Computed values

compound; space group; case; functional; result
Cu2ZnMnS4; I-42m; -; r²SCAN; "average Bader volume per Cu atom 13.1 Å^3; average Bader volume per Zn atom 12.9 Å^3; average Bader volume per Mn atom 12.5 Å^3; average Bader volume per S atom 24.3 Å^3"
AuF2; Cmce; -1% uniaxial strain along [001]; HSE06+D3(BJ); "DOS near E_F (about ±0.2 eV) 0.280 states/eV per atom; E(ε) − E(0) 0.100 meV per atom; uniaxial stress (+ tensile, − compressive) -0.180 GPa"
rhombohedral aluminum fluoride; -; -; r²SCAN; "electron effective mass in the ab plane 0.56 m0; electron m* (∥ c) 0.55 m0"
SrRuO3; C2/m; -; r2SCAN shifted to the HSE06 gap; "theoretical excess of the optical onset over the energy gap 0.08 eV; lowest photon energy with direct absorption coefficient α_dir ≥ 10 μm⁻¹ 2.05 eV; theoretical maximum power conversion efficiency of a 0.5 μm thick solar cell from direct absorption 24.4 %"
Zr5Co4; C2/m; -; r²SCAN; formation energy per atom -0.13 eV per atom
ZrCuAl; Imma; -; r²SCAN; total magnetic moment per atom 0.35 μB per atom
ZrSi2C3; Imm2; -; EV93; electron effective mass m* 0.35 m0
sodium(110) bonded to calcium titanate (001); -; -; r2SCAN+rVV10 with HSE06 band edges; n-type barrier height -0.15 eV